DFT results

Crystal	Space group	Method	DOS at the Fermi level [per eV per atom]
Zr6MoCo5	Cmmm	r2SCAN meta-GGA	0.60
tetragonal Ga4PdIr3Ca2	P-4m2, no. 115	r2SCAN meta-GGA	0.35
monoclinic Sc6Ge2PSe3	C2/m, no. 12	r2SCAN meta-GGA	0.20
HfZrCTe	P63mc	r2SCAN meta-GGA	0.19
orthorhombic CuHf2B2	Cmmm, no. 65	r2SCAN meta-GGA	0.35
Ca2Rh2As	C2/c	r2SCAN meta-GGA	0.19
tetragonal Bi8Ni8SI	P4, no. 75	r2SCAN meta-GGA	0.52
La4Ni5Cu2	P2/m	r2SCAN meta-GGA	0.47
cubic NiFeZrSc	F-43m, no. 216	r2SCAN meta-GGA	0.47
tetragonal YLaSr2	P4mm, no. 99	r2SCAN meta-GGA	0.74
LaIr4Ga	P6/mmm	r2SCAN meta-GGA	0.60
monoclinic Au5Cu5Mn2	C2/m, no. 12	r2SCAN meta-GGA	0.32
tetragonal Pd3RuLa2Ge4	P-4m2, no. 115	r2SCAN meta-GGA	0.41
tetragonal Pd7MnCa2P3	I-4m2, no. 119	r2SCAN meta-GGA	0.33
orthorhombic YBa2Sb2	Ibam, no. 72	r2SCAN+rVV10	0.40
Mg4RuIrSn2	P-6m2	r2SCAN meta-GGA	0.61
orthorhombic AlIr2La2	Immm, no. 71	r2SCAN meta-GGA	0.61
hexagonal Zn3Au2Gd	P6/mmm, no. 191	r2SCAN meta-GGA	0.42
monoclinic IrRh	C2/m, no. 12	r2SCAN meta-GGA	1.27
tetragonal Zn5CuTi4	P4/mmm, no. 123	r2SCAN meta-GGA	0.43
cubic GaPtMnV	F-43m, no. 216	r2SCAN meta-GGA	0.33
cubic InLa12Si6	Im-3, no. 204	r2SCAN meta-GGA	0.46
monoclinic Y20Ge12C	P2/m, no. 10	r2SCAN meta-GGA	0.49
tetragonal Al8Fe4Lu	I4/mmm, no. 139	r2SCAN meta-GGA	0.45
Ba6Sn2NF	Fm-3m	r2SCAN+rVV10	0.020
NiV2Se5	Cmcm	r2SCAN+rVV10	0.22
monoclinic La8O3N4	C2/m, no. 12	r2SCAN meta-GGA	0.36
monoclinic Ga3Ta2Zr4C3	C2/c, no. 15	r2SCAN meta-GGA	0.30
tetragonal ZnCu4Y2Si3	P-4m2, no. 115	r2SCAN meta-GGA	0.30
monoclinic PtNb2S5	C2/m, no. 12	r2SCAN meta-GGA	0.12
TiVCP	P-3m1	r2SCAN meta-GGA	0.26
orthorhombic HfY3P4	Cmmm, no. 65	r2SCAN meta-GGA	0.19